Simulation summary

r²SCAN+rVV10 run on In₄Sb₃As (P4̄3m), T = 300 K finished: lattice thermal conductivity (k_L) = 11 W/mK, isotope-pure lattice thermal conductivity (LTC) = 11 W/mK, lattice thermal conductivity including grain-boundary scattering (100 nm grains) = 4.4 W/mK, lattice component of thermal diffusivity = 9.3 mm²/s, volumetric heat capacity at constant volume = 1.21 MJ/(m³ K), heat-capacity-weighted anharmonic phonon linewidth as a percentage of frequency = 1.2
r²SCAN run on Rb₃LaSb₂O₈ (P3̄m1) finished: electron density-of-states effective mass = 0.55 m0, N_C (300 K) = 1e+19 per cm³, energy distance from the lowest conduction band to the next = 1.27 eV, effective hole mass = 12 m0, m*_DOS,h = 13 m0, N_v at 300 K = 1.1e+21 per cm³
r²SCAN+rVV10 run on HfZr₄Se₁₀ (P3̄m1), under uniaxial strain of +1% in the [112̄0] direction finished: average lateral strain = -0.199 %
r²SCAN run on NiPd₄AlAs (P4/mmm) finished: Al NQCC (absolute value) = 2.48 MHz, highest pure quadrupole resonance frequency of aluminum = 0.743 MHz, electric field gradient V_zz at As = 0.15 ×10²¹ V/m², EFG asymmetry parameter η at the As site = 0.00, As NQCC (absolute value) = 1.14 MHz, highest pure quadrupole resonance frequency of arsenic = 0.571 MHz
rVV10 run on SnZnSeTe (P6₃mc), free-standing 2D crystal, 2 ML finished: cleavage energy = 0.41 J m-2
r²SCAN run on LaAuAs (P3m1) finished: unit-cell parameter a = 4.402 Å, cell length c = 4.299 Å
r²SCAN+rVV10 run on GeF₂ (C2/c) finished: electric field gradient V_zz at Ge = -18.8 ×10²¹ V/m², EFG asymmetry parameter η at the Ge site = 0.61, Ge NQCC (absolute value) = 89.1 MHz, highest pure quadrupole resonance frequency of germanium = 14.4 MHz, electric field gradient V_zz at F = 9.24 ×10²¹ V/m², EFG asymmetry parameter η at the F site = 0.62
HISS run on MnFeB₂ (Amm2), (0 1 0)-oriented surface, thickness t = 8.7 Å finished: net spin moment = 1.43 Bohr magnetons per atom
r²SCAN+rVV10 run on TlCu₂ICl₂ (P2₁/m) finished: energy above the convex hull = 0.0 meV/atom, cohesive energy E_c = 3.14 eV atom⁻¹, calculated density = 5.98 g cm⁻³, energy of formation including the spin-orbit interaction = -0.656 eV atom⁻¹
r²SCAN run on Nb₄CoAs (P4/mcc) finished: shear modulus G = 103 GPa, elastic modulus (E) = 264 GPa, lateral contraction ratio ν = 0.28, calculated density = 8.58 g cm⁻³, K = 198 GPa, universal elastic anisotropy (A_U) = 0.00
r²SCAN run on K₃In(AsO₄)₂ (C2/m) finished: number of electrons in occupied 4s states per As atom = 0.5, occupied As 4s band centre relative to the VBM = -7.93 eV, number of electrons in occupied 4p states per As atom = 1.2, occupied As 4p band centre relative to the VBM = -4.20 eV, number of electrons in occupied 2p states per O atom = 5.0, occupied O 2p band centre relative to the VBM = -1.92 eV
r²SCAN run on Sc₂IrPtIn₄ (Amm2) finished: shear modulus G = 35.6 GPa, elastic modulus (E) = 95.4 GPa, lateral contraction ratio ν = 0.34, calculated density = 9.46 g cm⁻³, K = 99.0 GPa, universal elastic anisotropy (A_U) = 2.1